Simulation summary

r2SCAN+rVV10 run on C13H18Cl2FeN4O (P1, No. 1) finished: enthalpy of formation = -0.23 eV per atom
r2SCAN run on La7In (Fm-3m) (remark: without LO-TO splitting) finished: highest Γ-point phonon frequency = 90 cm^-1